With r2SCAN, we obtain for TiWB2 (Pmc21) a DOS(E_F) (with SOC) of 0.16 per eV per atom and a cohesive energy including spin-orbit coupling of 6.96 eV atom⁻¹.

Calculations on tetragonal ZnTiN2 (I-42d) (+3% isotropic strain within the (001) plane) with PBEsol on HSE06 bands + SOC yield a direction-averaged μ_e at 300 K of 127.9 cm²/Vs, an average electron mobility μ_e parallel to the strain plane at 300 K of 138.0 cm²/Vs, a μ_e at 300 K (⊥ strained plane) of 107.8 cm²/Vs, a hole mobility at 300 K averaged over x, y and z of 14.56 cm²/Vs, an average μ_h in the strain plane at 300 K of 16.63 cm²/Vs and a μ_h (300 K, perpendicular to the strained plane) of 10.43 cm²/Vs.